Simulation summary

ZrNb(PO4)3 in R3c, rhombohedral | r2SCAN | energy above the ground-state hull: 0.0 meV/atom | E_coh per atom: 6.11 eV atom⁻¹ | ρ: 3.09 g/cm³
thallium lutetium fluoride TlLu2F7 in Cmmm, orthorhombic | r2SCAN | energy above the ground-state hull: 21 meV/atom | E_coh per atom: 5.59 eV atom⁻¹ | ρ: 6.98 g/cm³ | heat of formation with spin-orbit effects included: -3.871 eV atom⁻¹
Fr2AmF8 in I4/mmm | r2SCAN | energy above the ground-state hull: 28 meV/atom | ρ: 4.80 g/cm³ | heat of formation with spin-orbit effects included: -2.875 eV atom⁻¹
C4H12N2O8P2Zn2 in P-1, triclinic | r²SCAN+rVV10 | energy above the ground-state hull: 82 meV/atom | E_coh per atom: 4.42 eV atom⁻¹ | ρ: 2.63 g/cm³
sodium scandium aluminum selenide Na3ScAl2Se6 in C2/m, monoclinic | r2SCAN | energy above the ground-state hull: 56 meV/atom | E_coh per atom: 3.85 eV atom⁻¹ | ρ: 4.09 g/cm³
RbAs2S4 in P-1, triclinic | r²SCAN+rVV10 | energy above the ground-state hull: 4 meV/atom | E_coh per atom: 3.26 eV atom⁻¹ | ρ: 3.47 g/cm³
calcium tin telluride Ca3SnTe4 in P4/mmm, tetragonal | r²SCAN+rVV10 | energy above the ground-state hull: 12 meV/atom | E_coh per atom: 4.02 eV atom⁻¹ | ρ: 4.85 g/cm³ | heat of formation with spin-orbit effects included: -1.493 eV atom⁻¹
β-Ga2Se3 in Cc | r2SCAN | energy above the ground-state hull: 0.0 meV/atom | E_coh per atom: 3.36 eV atom⁻¹ | ρ: 4.95 g/cm³; vs measured: Ga2Se3 (phase not stated): cohesive energy = 3.37 eV per atom (heats of formation)